Computed values

| formula | space group | theory | unit-cell volume [Å³] | number of atoms in the cell |
|---|---|---|---|---|
| NaPb$_3$ | Pm$\bar{3}$m | PET-OMAD-S (machine-learned potential) | 114.3 | 4 |